First-principles data

r2SCAN predicts that Ni6SiTe2 (I4mm) has a solar absorption efficiency of a flat surface of 39 %, a −ε1/ε2 at 633 nm of 0.50, a reflectance at 633 nm of 62 %, a T_vis (daylight, 10 nm thick film) of 33 % and a reflectance difference between polarizations at 633 nm of 2 points.